Simulation summary

| Formula | Space group | Theory | Volume of the unit cell [Å³] | Number of formula units Z |
|---|---|---|---|---|
| GdAuSn intermetallic | P6$_{3}$mc, hexagonal | r2SCAN | 143.6 | 2 |